formula, symmetry, case, functional, remark, result
Zr4Rh3Pd, Pm, -, r2SCAN meta-GGA, -, zz component of the Pd electric-field-gradient tensor in its principal axis system -5.42 ×10²¹ V/m²; EFG asymmetry (Pd) 0.50; absolute value of eQV_zz/h at the palladium nucleus 86.5 MHz; highest pure quadrupole resonance frequency of palladium 24.8 MHz
Y2In3PaTe6, C2/m, -, r2SCAN+rVV10, -, density of states at the Fermi level with spin-orbit coupling 0.33 per eV per atom
K(110) deposited on SiC(110) (F4̄3m), -, -, r2SCAN+rVV10, -, smallest cross-interface atomic separation 2.77 angstrom; interface dipole (ID) -2.16 eV
CaScAg4, Cmmm, -, r2SCAN meta-GGA, -, optical absorption per unit volume of a small spherical particle in water between 400 and 700 nm 25 μm²/μm³; optical absorption per unit volume of a small spherical particle in water between 700 and 1350 nm 7.7 μm²/μm³
monoclinic NaPbCd₂Cl₈, #10, -, HSE06 hybrid DFT, -, computed E_g^dir 1.36 eV
cubic LiAuIn₂, #225, -, G0W0@r2SCAN, -, G0W0 electron lifetime at 2 eV 10.9 fs; inelastic mean free path of electrons at 2 eV from one-shot GW 12.4 nm; inelastic mean free path of electrons at 5 eV from one-shot GW 3.2 nm; hot-hole lifetime at 2 eV (G0W0) 14.0 fs; inelastic scattering length of holes at 2 eV in the G0W0 approximation 16.1 nm
GeSi2O6, C2/c, "N on O's site, site 8f at 0.11 0.3 0.15, in the growth that favours it most", r2SCAN with HSE06 band edges, further charges may be stable, defect formation energy of the 0 charge state for E_F at the valence band edge 3.12 eV; defect formation energy of the -1 charge state for E_F at the valence band edge 6.68 eV
tetragonal RhAlCu₄, #123, -, PBEsol+DMFT, -, largest paramagnetic-state d-shell local moment at long times 0.110 μ_B; max. d-shell μ_inst 1.160 μ_B; ratio of the quasiparticle effective mass to the band mass 1.117
monoclinic InAlSTe, #6, "+1% biaxial strain in (001), no Poisson relaxation", DFT (PBEsol), -, lowest zone-centre optic mode frequency (negative when imaginary) 39.32 cm-1; one-third of the trace of the high-frequency dielectric tensor 12.90; mean long-wavelength refractive index 3.592
monoclinic HfO2, P21/c, Al on Hf's site next to Mg on Hf's site, HSE06 hybrid DFT, -, net spin moment at charge -3 0 μ_B
tetragonal Fe₃S, #129, "double counting: fixed, bands: r2scan, kelvin: 600, wavelength: 5000", "r2SCAN+DMFT at 600 K with no U on the anions and a fixed double counting, paramagnetic, from the conductivity under 0.5 eV", -, DMFT plasma frequency from the optical conductivity below 0.5 eV 3.88 eV
P-3m1 Sb2Te(0001) on P-3m1 CaMg2As2(0001), -, -, r2SCAN+rVV10 with HSE06 band edges, this method failed a lab check: a barrier's change between two metals on one substrate, Φ_Bn 1.79 eV; Φ_Bp 0.05 eV